We ran r2SCAN on MgFeIr2 [P4/mmm, tetragonal] and found that its magnetic moment is 1.07 μB/atom.
When Ca4DyO5 [R-3m, rhombohedral] is calculated with r2SCAN (remark: 4f moments left out), the magnetic moment is 0.00 μB/atom.
When Co3Ir2Ga4Al2 [P-3m1, trigonal] is calculated with PBEsol, the magnetic moment is 0.00 μB/atom.
We ran r2SCAN on ThRh2As [Pnma, orthorhombic] and found that its magnetic moment is 0.00 μB/atom.